Simulation summary

crystal, symmetry, theory, conventional cell volume [Å³], number of atoms in the cell
TiWCo6Al4, Pmmm, PET-OMat-S (machine-learned potential), 147.8, 12